Computed values

MoRe2B4 (No. 71) / PBEsol+DMFT / coefficient of the T-linear term in the electronic heat capacity 9.205 mJ/(mol K²)
Y2Co5P2 (P4/mmm), +1.5% biaxial strain in the (001) plane / PBEsol+DMFT / coefficient of the T-linear term in the electronic heat capacity 28.449 mJ/(mol K²)
NiGe2 (C2/m), +1.5% uniaxial strain along [100] / PBEsol+DMFT / coefficient of the T-linear term in the electronic heat capacity 2.520 mJ/(mol K²)
WV3S2Se6 (No. 156), at the lattice parameters of WMo3S2Se6 / PBEsol+DMFT / coefficient of the T-linear term in the electronic heat capacity 44.16 mJ/(mol K²)
Ti2Fe2Ir2SnAl (No. 115), -1% uniaxial strain parallel to [110] / PBEsol+DMFT / coefficient of the T-linear term in the electronic heat capacity 27.856 mJ/(mol K²)
Ta2CrFe (P42/mmc) / PBEsol+DMFT / coefficient of the T-linear term in the electronic heat capacity 10.964 mJ/(mol K²)
Ni4SnBiSb2 (Pmm2), 1 + 1 superlattice / PBEsol+DMFT / coefficient of the T-linear term in the electronic heat capacity 12.360 mJ/(mol K²)
ZrFe4Au (No. 216), (001)-plane biaxial strain: -1.5% / PBEsol+DMFT / coefficient of the T-linear term in the electronic heat capacity 182.52 mJ/(mol K²)